Calculated properties

## Ca3Ta2Nb4O12 in Pmc21
HSE06 hybrid DFT results
mean free path above which phonons carry half of the heat at 300 K (Boltzmann transport, HSE06): 6.7 nm
fraction of the scattering of heat-carrying phonons arising from four-phonon (4ph) processes in an HSE06 Boltzmann transport calculation at 300 K: 12.0 %